Computed values

PBEsol+DMFT run on NbGeTe4 (Cmc21, No. 36), sheet, 1-layer finished: electronic heat capacity coefficient = 11.142 mJ/(mol K²)
PBEsol+DMFT run on AuCoPd2As2 (P-4m2, No. 115) finished: electronic heat capacity coefficient = 21.474 mJ/(mol K²)
r2SCAN run on Li2MgPd2ZnGa2 (P-4m2) finished: ΔE_hull = 7 meV atom⁻¹, atomisation energy per atom = 3.07 eV per atom, electronic density of states at the Fermi level N(EF) = 0.28 per eV per atom, band value of the electronic specific heat coefficient = 5.36 mJ/(mol K²), crystal density = 6.55 g/cm³
r2SCAN run on La3Zn2Ga (Cmmm, No. 65) finished: ΔE_hull = 28 meV atom⁻¹, atomisation energy per atom = 3.35 eV per atom, electronic density of states at the Fermi level N(EF) = 1.14 per eV per atom, band value of the electronic specific heat coefficient = 16.08 mJ/(mol K²), crystal density = 6.41 g/cm³
PET-OMAD-S (machine-learned potential) run on Ge3SiO8 (C2/m, No. 12) finished: wavenumber of the lowest-lying optical phonon at the Brillouin zone centre (negative if imaginary) = 150.9 1/cm, mean linear thermal expansivity at 300 K = 5.285 ×10⁻⁶ K⁻¹, Grüneisen parameter at 300 K = 1.188, heat capacity at 300 K under constant pressure = 200.9 J/(mol K), standard entropy at 298.15 K = 151.8 J/(mol K)
r2SCAN+rVV10 run on CuCd2InSe4 (Cm, No. 8) finished: ΔE_hull = 28 meV atom⁻¹, atomisation energy per atom = 3.13 eV per atom, electronic density of states at the Fermi level N(EF) = 0.005 per eV per atom, band value of the electronic specific heat coefficient = 0.096 mJ/(mol K²), crystal density = 5.69 g/cm³
PBEsol+DMFT run on La2NiCuGe2 (P-6m2, No. 187), (11-20) facet, 4.2 Å slab finished: electronic heat capacity coefficient = 20.718 mJ/(mol K²)
r2SCAN run on scheelite-type ScVO4 (I41/a) finished: Cv (T = 50 K) = 9.6 J/(mol K), Cv (T = 100 K) = 39.6 J/(mol K), Cv (T = 200 K) = 84.6 J/(mol K), Cv (T = 298 K) = 108.6 J/(mol K), Cv (T = 600 K) = 136.2 J/(mol K), Cv (T = 1000 K) = 144.6 J/(mol K)
r2SCAN run on Ag3Sn2Si3P6 (I-43m, No. 217) finished: Cv (T = 50 K) = 91 J/(mol K), Cv (T = 100 K) = 175 J/(mol K), Cv (T = 200 K) = 267 J/(mol K), Cv (T = 298 K) = 305 J/(mol K), Cv (T = 600 K) = 337 J/(mol K), Cv (T = 1000 K) = 344 J/(mol K)
r2SCAN run on Mg2CrPd9 (P4/mmm, No. 123) finished: ΔE_hull = 3 meV atom⁻¹, atomisation energy per atom = 4.02 eV per atom, electronic density of states at the Fermi level N(EF) = 0.98 per eV per atom, band value of the electronic specific heat coefficient = 27.7 mJ/(mol K²), crystal density = 9.74 g/cm³
r2SCAN run on Ti3Ir2Ge3 (P-62m, No. 189) finished: ΔE_hull = 67 meV atom⁻¹, atomisation energy per atom = 5.67 eV per atom, electronic density of states at the Fermi level N(EF) = 0.41 per eV per atom, band value of the electronic specific heat coefficient = 7.76 mJ/(mol K²), crystal density = 9.76 g/cm³, E_form (SOC) = -0.677 eV per atom
r2SCAN run on ZrCoIrGa (F-43m, No. 216) finished: ΔE_hull = 35 meV atom⁻¹, atomisation energy per atom = 5.76 eV per atom, electronic density of states at the Fermi level N(EF) = 0.29 per eV per atom, band value of the electronic specific heat coefficient = 2.76 mJ/(mol K²), crystal density = 11.31 g/cm³, E_form (SOC) = -0.656 eV per atom